Simulation summary

r2SCAN predicts that CaAlO(BO3) (Ccc2) (T = 300 K) has a phonon thermal conductivity in the a direction inside one 100 nm grain of 2.6 W/(m·K), a grain-interior phonon thermal conductivity parallel to b at 100 nm grain size of 1.9 W/(m·K) and a grain-interior phonon thermal conductivity parallel to c at 100 nm grain size of 3.9 W/(m·K).
r²SCAN+rVV10 gives Ba4SbAsO (I4mm) a B0 of 39 GPa.
r2SCAN gives La3Au4Ga2 (C2/m) a formation energy of -0.88 eV atom⁻¹.
r2SCAN predicts that Ta3Ru5B2 (P4/mbm) has a worst-axis ρ0λ of 249 ×10⁻¹⁶ Ω m².
r2SCAN gives Mg3AgAl3Ge2 (P-62m) an elastic stiffness C11 of 134 GPa, an elastic stiffness C12 of 52.3 GPa, an elastic stiffness C13 of 38.4 GPa, an elastic stiffness C33 of 146 GPa and an elastic stiffness C44 of 32.0 GPa.
HSE06 gives a statistically disordered mixed crystal of CuSc0.1Al0.9O2 (P63/mmc) a bandgap calculated with spin–orbit coupling (SOC) of 3.49 eV, a calculated lowest direct bandgap of 3.83 eV and a calculated bowing constant of the band gap of 0.60 eV.
r2SCAN gives Pd8Sb2Se (C2/m) a worst-axis ρ0λ of 36.9 ×10⁻¹⁶ Ω m².
r2SCAN gives SrLa2Mg3 (P4/mmm) a Drude plasma energy ħΩ_p of 2.70 eV, a Fermi-surface rms average of vF of 3.39 ×10⁵ m/s, a resistivity–mean free path product (ρλ) of 24.5 ×10⁻¹⁶ Ω m², a min. plasma freq. of 2.38 eV, a maximum plasma energy ħω_p of 2.85 eV and a ρλ product along the best axis of 22.8 ×10⁻¹⁶ Ω m².
HSE06+SOC predicts that Al5Sb3Te3 (Pmm2) has an undoped Seebeck coefficient at 900 K of -354 μV/K.
r²SCAN+rVV10 gives SbNSe (P21/c) a ⟨V_Bader⟩(Sb) of 31.4 Å³, a ⟨V_Bader⟩(N) of 18.7 Å³ and a ⟨V_Bader⟩(Se) of 36.4 Å³.
PBEsol+SOC gives HfTiB4 (P6/mmm) a resistivity temperature coefficient α at room temperature of 0.53 % per K, a specific electrical resistance at 77 K of 0.31 μΩ-cm, a resistivity of a 8 nm nanowire along the most favorable of the three axes at room temperature of 26 μΩ-cm, a current-weighted MFP at room temperature of 41 nm, a Drude lifetime τD at room temperature of 51 fs and an electronic contribution to the thermal conductivity at room temperature (Wiedemann–Franz law) of 120 W/(m·K).
r2SCAN gives Hf3Ru3GeAs2 (P-62m) a bandgap calculated with spin–orbit coupling (SOC) of 0.00 eV.
PET-OMat-S+D3(BJ) (machine-learned potential) predicts that AuF3 (C2/m) has a volume of 16.4 Å3/atom.
PBEsol gives a (110) film of Zr3Fe2Rh (about 9 Å thick ({110} on the underlying cubic axes), with Co for the outermost Fe) a net spin moment of 0.03 μB per atom.
r2SCAN predicts that Sc2CuZn3 (Pmm2) has a Sc 3d projected DOS at the Fermi level (states/eV per Sc atom) of 0.90, a Cu 3d projected DOS at the Fermi level (states/eV per Cu atom) of 0.086 and a Zn 3d projected DOS at the Fermi level (states/eV per Zn atom) of 0.011.
r²SCAN+SOC predicts that Ba2Ca2BiSbS (I4mm) (remark: The undoped crystal's own electrons and holes change the coefficient by 10 μV/K or more up to 10¹⁸ per cm³ at 600 K and up to 10¹⁹ at 900 K, and the second set's often at heavier doping and lower temperature too. Those values hang on the gap, and on giving electrons and holes the same relaxation time. r2SCAN usually makes a gap too narrow. HSE06 gives these bands a gap of 0.56 eV) has a 300 K conductivity-to-relaxation-time ratio (undoped) of 0.00037 ×10¹⁸ per Ω m s, a 600 K conductivity-to-relaxation-time ratio (undoped) of 0.060 ×10¹⁸ per Ω m s and a 900 K conductivity-to-relaxation-time ratio (undoped) of 0.40 ×10¹⁸ per Ω m s.